BiSF (Pnma); r2SCAN+rVV10 shifted to the HSE06 gap; refractive index at 589 nm (along a) 3.15; refractive index at 589 nm (along b) 3.10; refractive index at 589 nm (along c) 2.99